[r2SCAN meta-GGA] Ta6FeAlGa [P-6]: unit cell volume (9 atoms) = 149.0 Å³
[N12] Cu2NiSr [R3m, no. 160]: unit cell volume (hexagonal axes, Z = 3) = 225.7 Å³